{"compound": "Fe5Ni2", "space_group": "I4/mmm", "method": "r²SCAN", "mean phonon frequency (Fe) [cm-1]": 223, "mean phonon frequency (Ni) [cm-1]": 179}